{"formula": "monoclinic Zn5Hg3Se4Te4", "sg": "No. 8", "xc": "DFT-PBEsol", "cell volume [Å³]": 879.2, "number of formula units Z": 2}
{"formula": "trigonal NbReSe2Te2", "sg": "No. 156", "xc": "r2SCAN+rVV10", "cell volume (6 atoms) [Å³]": 143.6}
{"formula": "Li2SnSe3", "sg": "Cc", "xc": "r2SCAN+rVV10", "cell volume V [Å³]": 605.8, "number of atoms in the cell": 24, "volume per atom [Å³]": 25.24}
{"formula": "Ba2TiSnO6", "sg": "P4/mmm", "xc": "DFT-PBE", "cell volume (10 atoms) [Å³]": 141.0}
{"formula": "monoclinic ordered W0.5Mo0.5GeSi", "sg": "No. 8", "xc": "DFT-PBE", "unit cell volume [Å³]": 174.0, "number of atoms in the cell": 12}
{"formula": "WVN2", "sg": "P4/mmm", "xc": "DFT-PBE", "volume of the unit cell (4 atoms) [Å³]": 38.66}
{"formula": "trigonal TaWN2", "sg": "No. 156", "xc": "PET-OMAD-S (machine-learned potential)", "unit-cell volume [Å³]": 48.78, "number of formula units Z": 1}
{"formula": "novgorodovaite (CaCH2O3Cl)", "xc": "DFT-PBEsol", "volume of the unit cell (Z = 4) [Å³]": 369.7}
{"formula": "rhombohedral Sb2Te3", "sg": "No. 166", "xc": "PBE+D3(BJ)", "conventional cell volume (hexagonal axes) [Å³]": 472.0, "number of atoms in the cell": 15}
{"formula": "monoclinic C6H14N8O4", "sg": "No. 14", "xc": "r2SCAN+rVV10", "conventional cell volume [Å³]": 537.6, "number of formula units Z": 2, "volume per atom [Å³]": 8.400}
{"formula": "RhIn2", "sg": "I4/mcm", "xc": "DFT-r2SCAN", "remark": "doubtful", "volume of the unit cell [Å³]": 253.6, "number of formula units Z": 4}
{"formula": "tetragonal PbSnO2", "sg": "No. 99", "xc": "rev-vdW-DF2", "cell volume V (Z = 1) [Å³]": 75.89}